We ran r²SCAN on rhombohedral Ta$_{2}$W$_{5}$ (R-3m, No. 166) and found that its volume of the unit cell (hexagonal axes, 21 atoms) is 343.8 Å³ and its volume per atom is 16.37 Å³.

We ran PBEsol on SrMgZnIn2 (I-4m2) and found that its volume of the unit cell is 252.7 Å³ and its number of atoms in the cell is 10.

We ran PBE on Ba2CrSi3 (Pnma) and found that its volume of the unit cell (24 atoms) is 641.5 Å³.

When orthorhombic Rb$_{2}$NaKH$_{4}$ (Cmmm, No. 65) is calculated with BEEF-vdW, the volume of the unit cell is 387.6 Å³ and the number of formula units Z is 2.

We ran r2SCAN+rVV10 on orthorhombic Mg$_{2}$Cu (Fddd, No. 70) and found that its volume of the unit cell (48 atoms) is 844.8 Å³ and its volume per atom is 17.60 Å³.

We ran PBE on monoclinic MgZnGe$_{2}$O$_{4}$ (Pm, No. 6) and found that its volume of the unit cell is 131.4 Å³, its number of formula units Z is 1 and its volume per atom is 16.42 Å³.

We ran r²SCAN on cubic ordered Mg$_{0.25}$Zn$_{0.75}$S (P-43m, No. 215) and found that its volume of the unit cell is 162.6 Å³ and its number of atoms in the cell is 8.

When tetragonal Mn$_{2}$B (I4/mcm, No. 140) is calculated with PBEsol, the volume of the unit cell (Z = 4) is 102.0 Å³.

When monoclinic ordered Ge$_{1.5}$Si$_{1.5}$N$_{4}$ (C2, No. 5) is calculated with PBEsol, the volume of the unit cell is 291.8 Å³ and the number of atoms in the cell is 28.

When orthorhombic CdHgPCl (Pmm2, No. 25) is calculated with MACE-MPA-0 (machine-learned potential), the volume of the unit cell (4 atoms) is 117.6 Å³.

When monoclinic Sc$_{2}$Pt$_{3}$Cu$_{2}$ (C2/m, No. 12) is calculated with r²SCAN, the volume of the unit cell (Z = 2) is 222.7 Å³.

We ran r²SCAN on rhombohedral ordered In$_{0.5}$Al$_{0.5}$P$_{0.5}$Sb$_{0.5}$ (R3m, No. 160) and found that its volume of the unit cell (hexagonal axes, 24 atoms) is 656.2 Å³ and its volume per atom is 27.34 Å³.

We ran rVV10 on triclinic RbTaOIBr$_{3}$ (P1, No. 1) and found that its volume of the unit cell (Z = 1) is 209.0 Å³.

We ran PBE on trigonal ordered Si$_{0.5}$Ge$_{0.5}$ (P-3m1, No. 164) and found that its volume of the unit cell (4 atoms) is 88.23 Å³.

When monoclinic InGaTe$_{3}$ (P2$_{1}$/m, No. 11) is calculated with rVV10, the volume of the unit cell is 347.3 Å³, the number of formula units Z is 2 and the volume per atom is 34.73 Å³.

When orthorhombic LiBi$_{3}$O$_{4}$I$_{2}$ (Amm2, No. 38) is calculated with r²SCAN, the volume of the unit cell is 421.0 Å³ and the number of formula units Z is 2.

We ran r²SCAN on Zr3Se4 (C2/m) and found that its volume of the unit cell is 319.7 Å³, its number of atoms in the cell is 14 and its volume per atom is 22.84 Å³.

We ran LDA on tetragonal Ga$_{4}$PAs$_{3}$ (P-4m2, No. 115) and found that its volume of the unit cell is 170.7 Å³, its number of formula units Z is 1 and its volume per atom is 21.33 Å³.

When monoclinic CuGa$_{3}$As$_{2}$Te$_{2}$ (C2, No. 5) is calculated with r2SCAN+rVV10, the volume of the unit cell (Z = 2) is 396.6 Å³ and the volume per atom is 24.79 Å³.

When MgPd9Te2 (P4/mmm) is calculated with r²SCAN, the volume of the unit cell is 194.4 Å³ and the number of formula units Z is 1.

When tetragonal ordered Ba$_{0.5}$Ca$_{0.5}$AgTeF (P4mm, No. 99) is calculated with PBEsol, the volume of the unit cell (8 atoms) is 176.2 Å³.

We ran r²SCAN on BaTiN2 (Pbca) and found that its volume of the unit cell (64 atoms) is 1089 Å³ and its volume per atom is 17.01 Å³.

When tetragonal CdTeMoO$_{6}$ (P-42$_{1}$m, No. 113) is calculated with rev-vdW-DF2, the volume of the unit cell (18 atoms) is 254.5 Å³.

When monoclinic Cs$_{3}$KSnO$_{4}$ (P2$_{1}$/c, No. 14) is calculated with r²SCAN, the volume of the unit cell (36 atoms) is 878.8 Å³.